First-principles data

| crystal | symmetry | functional | remark | result |
|---|---|---|---|---|
| Y5Ru2 | No. 15 | r²SCAN+rVV10 | - | cell volume (Z = 4) 719.9 Å³ |
| TmAuS2 | Pnma | DFT-r2SCAN | - | cell volume 368.0 Å³; number of atoms in the cell 16 |
| trigonal lithium hexafluorozirconate | - | PET-MAD-S 1.6 (machine-learned potential) | - | cell volume 98.61 Å³; number of formula units Z 1 |
| La2Pd3Sb | No. 194 | DFT-r2SCAN | - | cell volume (12 atoms) 290.0 Å³; volume per atom 24.17 Å³ |
| Cs2TlAs | Amm2 | WC | - | cell volume (Z = 2) 339.1 Å³ |
| Bi (bismuth) | No. 139 | PET-MAD-S 1.6 (machine-learned potential) | - | cell volume 61.98 Å³; number of atoms in the cell 2 |
| La2Ni2Ga3Al | No. 38 | MACE-MPA-0 (machine-learned potential) | - | cell volume 324.2 Å³; number of formula units Z 2 |
| Mn3Au5 | No. 123 | DFT-r2SCAN | - | cell volume 133.4 Å³; number of formula units Z 1 |
| WMoTe4 | Pmmn | r²SCAN+rVV10 | - | cell volume 308.3 Å³; number of formula units Z 2 |
| Rh3Ni5 | No. 119 | DFT-HSE06 | doubtful | cell volume 198.6 Å³; number of formula units Z 2 |
| Ti7Pd11In2 | No. 123 | DFT-r2SCAN | - | cell volume (Z = 1) 319.2 Å³ |
| Ca3MgRh | C2/m | DFT-r2SCAN | - | cell volume (Z = 4) 577.6 Å³ |
| Mg2CoSe3 | No. 59 | r²SCAN+rVV10 | - | cell volume 480.2 Å³; number of atoms in the cell 24 |
| ScZn2Al | No. 123 | DFT-r2SCAN | - | cell volume (4 atoms) 66.21 Å³; volume per atom 16.55 Å³ |
| KSb(BO3)2 | No. 147 | DFT-r2SCAN | - | cell volume 140.0 Å³; number of atoms in the cell 10; volume per atom 14.00 Å³ |
| Ba3NiO5 | No. 140 | r²SCAN+rVV10 | - | cell volume 602.3 Å³; number of formula units Z 4; volume per atom 16.73 Å³ |
| Hf3ZrTi2Ag6 | Cmm2 | DFT-r2SCAN | - | cell volume 447.2 Å³; number of formula units Z 2 |
| Cd2SeS | No. 122 | HSE06+D3 | - | cell volume 416.6 Å³; number of formula units Z 4 |
| KRbMg2Bi2 | No. 99 | LAK | - | cell volume (6 atoms) 216.8 Å³ |
| Mg3CoO4 | No. 65 | DFT-PBEsol | - | cell volume 148.4 Å³; number of atoms in the cell 16; volume per atom 9.278 Å³ |
| Sc2ON | No. 227 | DFT-r2SCAN | - | cell volume 714.9 Å³; number of formula units Z 16 |
| Hf2Ta2CN3 | Cmmm | DFT-PBEsol | - | cell volume (16 atoms) 177.6 Å³ |
| CdHgTe2 | No. 122 | DFT-PBEsol | - | cell volume 550.7 Å³; number of formula units Z 4; volume per atom 34.42 Å³ |
| Cd4Zn2Se2TeS3 | P1 | DFT-PBEsol | - | cell volume (Z = 1) 302.2 Å³ |
| Sn3Ge3SeS2Te3 | Cm | DFT-PBEsol | - | cell volume (Z = 2) 613.1 Å³; volume per atom 25.55 Å³ |
| LiSbSe2 | No. 70 | DFT-PBE | - | cell volume 749.6 Å³; number of atoms in the cell 32; volume per atom 23.43 Å³ |
| GeSe2 (germanium diselenide) | No. 122 | DFT-PBEsol | - | cell volume (12 atoms) 321.1 Å³ |
| face-centered cubic gold | - | DFT-PBE | - | cell volume (4 atoms) 71.64 Å³ |
| MnAl2HfO6 | R3 | HISS | not the ground state | cell volume (hexagonal axes, Z = 3) 294.3 Å³; volume per atom 9.812 Å³ |
| Sc2Ge2S5 | No. 164 | r²SCAN+rVV10 | - | cell volume (Z = 1) 185.4 Å³; volume per atom 20.60 Å³ |
| HgCd3STe3 | R3m | DFT-PBEsol | - | cell volume (hexagonal axes) 762.1 Å³; number of atoms in the cell 24; volume per atom 31.75 Å³ |
| Ga2Te3 (digallium tritelluride) | No. 9 | r²SCANh | - | cell volume (20 atoms) 639.4 Å³; volume per atom 31.97 Å³ |